MnAu5Al (P4/mmm) was studied in r²SCAN, where its volume of the unit cell (7 atoms) equals 123.5 Å³ and its volume per atom equals 17.64 Å³. rhombohedral titanium aluminum gallium oxide (TiAl2GaO6) (R3) was studied in SevenNet-l3i5 (machine-learned potential), where its volume of the unit cell (hexagonal axes, 30 atoms) equals 288.3 Å³. Zr3Mo3C4 (C2) was studied in r2SCAN+D3(BJ)-ATM, where its volume of the unit cell (Z = 2) equals 265.2 Å³. Within r²SCAN, rhombohedral Rh2O3 (rhodium(III) oxide) (R-3c) is found to have a volume of the unit cell (hexagonal axes) of 317.4 Å³ and a number of formula units Z of 6. hexagonal hafnium rhodium germanide (HfRhGe) (P-62m) was studied in r²SCAN, where its volume of the unit cell equals 146.3 Å³, its number of atoms in the cell equals 9 and its volume per atom equals 16.25 Å³. Within r²SCAN, tetragonal magnesium lead silicide (Mg4PbSi) (P4/mmm) is found to have a volume of the unit cell of 142.7 Å³ and a number of atoms in the cell of 6. Within r²SCAN, orthorhombic ScAsTe (Pnma) is found to have a volume of the unit cell (12 atoms) of 270.0 Å³ and a volume per atom of 22.50 Å³. Within DFT-LDA, Ge4SSe3 (Pm) (remark: doubtful: it relaxed to a cell whose proportions differ from the given one's by over 8%) is found to have a volume of the unit cell of 172.8 Å³, a number of formula units Z of 1 and a volume per atom of 21.60 Å³. trigonal GaBN2 (P3m1) was studied in LAK, where its volume of the unit cell equals 35.40 Å³, its number of atoms in the cell equals 4 and its volume per atom equals 8.850 Å³. monoclinic VCo3Ni2 intermetallic (C2/m) was studied in PET-OMat-S (machine-learned potential), where its volume of the unit cell equals 131.6 Å³ and its number of atoms in the cell equals 12. orthorhombic In4TeS (Amm2) was studied in r²SCAN, where its volume of the unit cell equals 338.0 Å³ and its number of formula units Z equals 2. Within GGA-PBE, cubic perovskite magnesium metastannate is found to have a volume of the unit cell (5 atoms) of 65.24 Å³ and a volume per atom of 13.05 Å³.